| Crystal | Space group | Theory | Result |
|---|---|---|---|
| BaAuSn2 intermetallic | C2/c | DFT (r2SCAN) | volume of the conventional unit cell (Z = 4) 470.7 Å³ |
| NiTa2S2O4 | Cm | DFT (r2SCAN) | unit-cell volume (36 atoms) 517.2 Å³ |
| ZrGeO4 | P4/nbm | rigid-ion Morse (force field) | unit cell volume 124.6 Å³; number of atoms in the cell 12 |
| perovskite Ti3AlC | - | DFT (PBEsol) | unit cell volume 70.96 Å³; number of formula units Z 1; volume per atom 14.19 Å³ |